Crystal	Space group	Method	Result
Pd8Zn3P2	Cmmm	PBEsol	unit-cell volume (26 atoms) 388.5 Å³
CaHfPt<sub>2</sub>Al	I-4m2	PET-OMAD-S (machine-learned potential)	unit-cell volume 202.8 Å³; number of formula units Z 2
Ti3WCo2	P4/mmm	PBEsol	unit-cell volume 81.94 Å³; number of formula units Z 1
HgIn<sub>2</sub>PbCl<sub>4</sub>	C2/m	r2SCAN	unit-cell volume (Z = 2) 481.1 Å³